Computed values

- In2Al2N3P (Pm, no. 6), neutral P_i defect, 32-atom cell, from the pure elements: DFT-r2SCAN E_form 2.87 eV
- La3Pt2In3 (P-62m, no. 189): DFT-r2SCAN maximum ρλ over the transport axes 31.1 ×10⁻¹⁶ Ω m²
- LaAu (Pm-3m): WC (remark: doubtful: it includes the strain energy of another functional's geometry) relative energy vs. the Pnma polymorph 57.02 meV per atom
- Fe8N (I4/mmm, no. 139): DFT-r2SCAN per-axis rms displacement of Fe atoms from equilibrium at 0 K 0.039 angstrom, per-axis rms displacement of N atoms from equilibrium at 0 K 0.051 angstrom
- Mg4Pd3Cu (Fmmm, no. 69): DFT-HSE06 calculated VBM–CBM gap 0.00 eV
- TiO2-II, +1.2% uniaxial strain along [010]: DFT-r2SCAN (remark: without LO-TO splitting) top zone-centre optical mode 820 cm⁻¹; vs experiment: unstrained TiO2 (rutile, P42/mnm): highest zone-centre phonon = 826 cm⁻¹ (Raman-active B2g mode)
- CsUAuTe3 (Cmcm), +1.2% biaxial strain in the (010) plane: DFT-PBEsol calculated VBM–CBM gap 0.00 eV
- La2CoSi2 (C2/m, no. 12): DFT-r2SCAN maximum ρλ over the transport axes 151 ×10⁻¹⁶ Ω m²
- NiPt2Se6 (R-3, no. 148): rVV10 D(E) averaged from about 0.4 eV below to about 0.4 eV above EF 0.418 states/eV per atom, GH 29.43 GPa, polycrystalline Young's modulus (Hill) 75.69 GPa, highest zone-center phonon frequency of the computed cell 235.7 cm⁻¹, E_mix (ref. NiSe2 and PtSe2, both P-3m1) 10.89 meV per atom, polycrystalline Poisson's ratio ν (Hill average) 0.286
- CaBiOsO6 (P-31c): DFT-HSE06 max abs(m) in Os atomic spheres 0.59 Bohr magnetons
- Rb6Au2Se (R-3m, no. 166): r²SCAN+rVV10 V/N 45.4 Å³/atom
- Ag3TiF8 (C222, no. 21): DFT-r2SCAN maximum ρλ over the transport axes 904 ×10⁻¹⁶ Ω m², current spin polarization -100 %